Computed values

crystal & space group & functional & result \\
\hline
LiMgInMo3O12 & P-1 & r2SCAN meta-GGA & first-neighbor distance r(Mo–O) 1.73 angstrom; first-neighbor distance r(Li–O) 1.93 angstrom; first-neighbor distance r(Mg–O) 2.04 angstrom; first-neighbor distance r(In–O) 2.10 angstrom \\
Ag6RuCl12 & R-3 & r2SCAN+rVV10 & first-neighbor distance r(Ru–Cl) 2.32 angstrom; first-neighbor distance r(Ag–Cl) 2.48 angstrom \\
Ba2CoPdO6 & C2/m & r2SCAN+U & first-neighbor distance r(Co–O) 1.85 angstrom; first-neighbor distance r(Pd–O) 1.98 angstrom; first-neighbor distance r(Ba–O) 2.82 angstrom \\
Ba2SrUAs4 & P2/m & r2SCAN+rVV10 & first-neighbor distance r(U–As) 2.74 angstrom; first-neighbor distance r(Sr–As) 3.11 angstrom; first-neighbor distance r(Ba–As) 3.22 angstrom \\
BaLaPt2 & P4/mmm & r2SCAN meta-GGA & first-neighbor distance r(La–Pt) 3.07 angstrom; first-neighbor distance r(Ba–Pt) 3.44 angstrom \\
TaCuSn2 & P4/nmm & r2SCAN meta-GGA & first-neighbor distance r(Cu–Sn) 2.60 angstrom; Sn–Sn nearest-neighbor distance 2.87 angstrom; first-neighbor distance r(Ta–Sn) 2.95 angstrom \\
NdTeCl & P4/nmm & r2SCAN+rVV10 & first-neighbor distance r(Nd–Cl) 2.97 angstrom; first-neighbor distance r(Nd–Te) 3.25 angstrom \\
C16H14Br2CuN2O4 & C2/c & r2SCAN+rVV10 & first-neighbor distance r(H–C) 1.08 angstrom; first-neighbor distance r(N–C) 1.29 angstrom; first-neighbor distance r(C–O) 1.30 angstrom; C–C nearest-neighbor distance 1.37 angstrom; first-neighbor distance r(N–O) 1.40 angstrom; first-neighbor distance r(C–Br) 1.90 angstrom \\
BiScCl6 & C2 & r2SCAN+rVV10 & first-neighbor distance r(Sc–Cl) 2.49 angstrom; first-neighbor distance r(Bi–Cl) 2.71 angstrom \\
Mo4FeB3 & I4/mcm & r2SCAN meta-GGA & B–B nearest-neighbor distance 1.89 angstrom; first-neighbor distance r(Fe–B) 2.28 angstrom; first-neighbor distance r(Mo–B) 2.31 angstrom \\
Ca3Au3Zn8 & Immm & r2SCAN meta-GGA & Zn–Zn nearest-neighbor distance 2.60 angstrom; first-neighbor distance r(Au–Zn) 2.62 angstrom; first-neighbor distance r(Ca–Zn) 3.04 angstrom \\
PbAc2Br8 & C2/m & r2SCAN+rVV10 & first-neighbor distance r(Pb–Br) 3.01 angstrom; first-neighbor distance r(Ac–Br) 3.04 angstrom \\
FeCo3 & P4/mmm & r2SCAN meta-GGA & Co–Co nearest-neighbor distance 2.42 angstrom; first-neighbor distance r(Fe–Co) 2.44 angstrom \\
Ba2YMg2Bi4 & C2/m & r2SCAN+rVV10 & first-neighbor distance r(Mg–Bi) 2.89 angstrom; first-neighbor distance r(Y–Bi) 3.20 angstrom; first-neighbor distance r(Ba–Bi) 3.52 angstrom \\
Mg4Ru & I4/m & r2SCAN meta-GGA & first-neighbor distance r(Mg–Ru) 2.70 angstrom \\
CuScSeS & C2/m & r2SCAN meta-GGA & first-neighbor distance r(Cu–S) 2.30 angstrom; first-neighbor distance r(Cu–Se) 2.41 angstrom; first-neighbor distance r(Sc–S) 2.56 angstrom \\
Hg2(H4TeO6)(H6TeO6)·2H2O & P-1 & r2SCAN+rVV10 & first-neighbor distance r(H–O) 0.97 angstrom; first-neighbor distance r(Te–O) 1.87 angstrom; first-neighbor distance r(Hg–O) 2.15 angstrom \\
MnCo & Cmmm & r2SCAN meta-GGA & Co–Co nearest-neighbor distance 2.43 angstrom; first-neighbor distance r(Mn–Co) 2.46 angstrom \\
KInGe2O6 & C2/c & r2SCAN meta-GGA & first-neighbor distance r(Ge–O) 1.72 angstrom; first-neighbor distance r(In–O) 2.12 angstrom; first-neighbor distance r(K–O) 2.70 angstrom \\
Ta4NbW5 & P4/mmm & r2SCAN meta-GGA & first-neighbor distance r(Nb–W) 2.79 angstrom; first-neighbor distance r(Ta–W) 2.79 angstrom \\
FeAl2Se3S & P1 & r2SCAN meta-GGA & first-neighbor distance r(Al–S) 2.27 angstrom; first-neighbor distance r(Fe–S) 2.35 angstrom; first-neighbor distance r(Al–Se) 2.39 angstrom \\
Ga2SeS2 & Cc & r2SCAN meta-GGA & first-neighbor distance r(Ga–S) 2.32 angstrom; first-neighbor distance r(Ga–Se) 2.32 angstrom \\
DyCo3P2 & Pmmn & r2SCAN meta-GGA & first-neighbor distance r(Co–P) 2.16 angstrom; first-neighbor distance r(Dy–P) 2.78 angstrom \\
CsTaSe3 & P63mc & r2SCAN+rVV10 & first-neighbor distance r(Ta–Se) 2.45 angstrom; first-neighbor distance r(Cs–Se) 3.77 angstrom \\